First-principles data

Within r2SCAN+rVV10 with HSE06 band edges, the point defect Na_Ca in rock-salt CaSe (Fm-3m, #225) (remark: further charges may be stable) is found to have a number of singly occupied orbitals in the 0 charge state of 1 and a number of singly occupied orbitals in the -1 charge state of 0.00. Within r2SCAN with HSE06 band edges, Cd vacancy in MgCd7O8 (P3m1) (site 3d at 0.5 0.5 0.99) is found to have a number of singly occupied orbitals in the +2 charge state of 0.00, a number of singly occupied orbitals in the 0 charge state of 0.00, a number of singly occupied orbitals in the -1 charge state of 1 and a number of singly occupied orbitals in the -2 charge state of 0.00. The point defect Eu_Ag in cubic Ag₂O was studied in r2SCAN with HSE06 band edges (remark: further charges may be stable), where its number of singly occupied orbitals in the +2 charge state equals 6, its number of singly occupied orbitals in the +1 charge state equals 7 and its number of singly occupied orbitals in the 0 charge state equals 8. The point defect Al_Mg in columbite MgNb₂O₆ was studied in r2SCAN with HSE06 band edges (remark: further charges may be stable), where its number of singly occupied orbitals in the +1 charge state equals 0.00 and its number of singly occupied orbitals in the 0 charge state equals 1. The point defect S_In in BiInS₃ (P2₁/m, #11) was studied in r2SCAN+rVV10 with HSE06 band edges, where its number of singly occupied orbitals in the +1 charge state equals 0.00, its number of singly occupied orbitals in the 0 charge state equals 1 and its number of singly occupied orbitals in the -1 charge state equals 0.00. The point defect O_Br in Sr₂CuO₂Br (R-3m, #166) was studied in r2SCAN with HSE06 band edges (remark: further charges may be stable), where its number of singly occupied orbitals in the 0 charge state equals 1 and its number of singly occupied orbitals in the -1 charge state equals 0.00. The point defect Cl_O in C₉H₆CrO₃ (P2₁/m, #11) (4f site at (0.43, 0.06, 0.28)) was studied in r2SCAN+rVV10 with HSE06 band edges, where its number of singly occupied orbitals in the +1 charge state equals 0.00, its number of singly occupied orbitals in the 0 charge state equals 1 and its number of singly occupied orbitals in the -1 charge state equals 0.00. Within r2SCAN with HSE06 band edges, the point defect Sr_Ag in AgZn₃InS₅ (P1, #1) (Wyckoff position 1a (0.5, 0.52, 0.6)) (remark: further charges may be stable) is found to have a number of singly occupied orbitals in the +1 charge state of 0.00 and a number of singly occupied orbitals in the 0 charge state of 1. The point defect V_Al in AgAlTeSe (I2₁2₁2₁, #24) was studied in r2SCAN+rVV10 with HSE06 band edges, where its number of singly occupied orbitals in the +3 charge state equals 0.00, its number of singly occupied orbitals in the +1 charge state equals 0.00, its number of singly occupied orbitals in the 0 charge state equals 1, its number of singly occupied orbitals in the -1 charge state equals 0.00, its number of singly occupied orbitals in the -2 charge state equals 1 and its number of singly occupied orbitals in the -3 charge state equals 0.00. The point defect N_O in C₁₀H₁₀Na₂O₈S₂ (P2₁/c, #14) (4e site (0.18, 0.61, 0.84)) was studied in r2SCAN+rVV10 with HSE06 band edges, where its number of singly occupied orbitals in the +1 charge state equals 0.00, its number of singly occupied orbitals in the 0 charge state equals 1 and its number of singly occupied orbitals in the -1 charge state equals 0.00. Within r2SCAN with HSE06 band edges, the point defect Oᵢ in CaMg₃(CO₃)₄ (R32, #155) (remark: further charges may be stable) is found to have a number of singly occupied orbitals in the 0 charge state of 0.00, a number of singly occupied orbitals in the -1 charge state of 1 and a number of singly occupied orbitals in the -2 charge state of 0.00. Within r2SCAN with HSE06 band edges, the point defect La_Ba in BaNb₂O₆ (Pbam, #55) (remark: further charges may be stable) is found to have a number of singly occupied orbitals in the +1 charge state of 0.00 and a number of singly occupied orbitals in the 0 charge state of 1. The point defect Cd_Cu in chalcopyrite-type CuPN₂ was studied in r2SCAN with HSE06 band edges (remark: further charges may be stable), where its number of singly occupied orbitals in the +1 charge state equals 0.00 and its number of singly occupied orbitals in the 0 charge state equals 1. The point defect Na_In in zinc-blende InP was studied in r2SCAN+rVV10 with HSE06 band edges (remark: further charges may be stable), where its number of singly occupied orbitals in the -1 charge state equals 1 and its number of singly occupied orbitals in the -2 charge state equals 0.00. Within r2SCAN+rVV10 with HSE06 band edges, As on Se's site in ScSiSe3 (R-3) is found to have a number of singly occupied orbitals in the +1 charge state of 0.00, a number of singly occupied orbitals in the 0 charge state of 1 and a number of singly occupied orbitals in the -1 charge state of 0.00. The point defect Sᵢ in CuAuIn₂S₄ (Fmm2, #42) was studied in r2SCAN with HSE06 band edges, where its number of singly occupied orbitals in the +1 charge state equals 1 and its number of singly occupied orbitals in the 0 charge state equals 0.00.